[MS0] triclinic La₃Pt₃Ge in P1̄, Sb on the Ge site (Sb_{Ge}), 1-in-4 replacement (remark: doubtful: it includes the strain energy of another functional's geometry): substitution energy = -0.02 eV
[HSE06 with spin–orbit coupling] Al₀.₃₇₅Ga₀.₆₂₅N/Al₀.₁₂₅Ga₀.₈₇₅N interface grown on AlN(0001) (remark: this method failed a lab check: barrier for holes): valence band step from Al₀.₁₂₅Ga₀.₈₇₅N to Al₀.₃₇₅Ga₀.₆₂₅N = -0.241 eV
[r²SCAN+rVV10] Fm-3m Al(100) on P42/mbc PdSe(001) (remark: this method failed a lab check: work of separation): ideal work of separation (W_sep) = 2.12 J/m²
[Boltzmann equation in PET-MAD, on a structure that the potential relaxed and DFT didn't] hexagonal gallium nitride in P6₃mc, temperature: 300: MLIP-BTE fraction of phonon thermal conductivity arising from intermode tunneling at 300 K = 0.07 %, MLIP-BTE ratio of four-phonon to total scattering for heat-conducting modes at T = 300 K = 6.6 %, Λ50 at 300 K (phonon BTE, MLIP) = 320.4 nm, κ_lat (a axis, 300 K, MLIP-BTE) = 213.07 W/m·K, BTE-calculated LTC along the b axis at 300 K using a machine-learning force field (MLFF) = 213.07 W/m·K, lattice thermal conductivity along the c axis at 300 K (BTE, MLIP) = 213.29 W/m·K [experiment: GaN (wurtzite, P63mc): thermal conductivity 215 W/(m K) (in the basal plane, low defect density, natural isotopes), thermal conductivity 225 W/(m K) (along c, low defect density, natural isotopes)]
[PBEsol] Li2NbVSe4 in P-6m2, (11-20) surface, 3.4 Å film: maximum atom-resolved spin moment = 1.883 μ_B
[r²SCAN] tetragonal Sr₂ZrIrO₆ in I4/m (remark: has imaginary modes): most negative phonon frequency = -35 cm-1
[HSE06] monoclinic GeH₃SBr₃ in Pc: calculated minimum vertical gap between the valence and conduction bands = 1.90 eV, calculated band gap including spin-orbit coupling = 1.86 eV
[HSE06] melt-quenched amorphous O₆₆.₆₇Zr₁₆.₆₇Si₁₆.₆₇, Cl on the O site (Cl_{O}) (remark: this method missed its lab check; a learned potential made the glass): σ[ε_vert(0→+1) − E_VBM] over sites = 1.15 eV